With SevenNet-l3i5 (machine-learned potential), we obtain for TeTi (Pnma, #62) a formation energy per atom of -0.69 eV/atom. Calculations on AlAsGaSb (Pmm2, #25) with DFT-LDA yield a volume of 25.1 Å³/atom. With r²SCAN, we obtain for PSbTiZr (P6_3mc, #186) an average Zr Bader charge of 1.57 e, an average Ti Bader charge of 1.40 e, an average Sb Bader charge of -1.16 e and an average P Bader charge of -1.82 e. Calculations on Au2IrSc (P4/mmm, #123) with r²SCAN yield a CIELAB lightness L* of 84, an a* value of 0.00, a color parameter b* of 2 and a C*_ab of 2.